First-principles data

Fe2IrPd (P4/mmm, tetragonal) / r2SCAN + spin-orbit coupling / orbital moments (spins along c, Fe) 0.077 μB / orbital moments (spins along a, Fe) 0.066 μB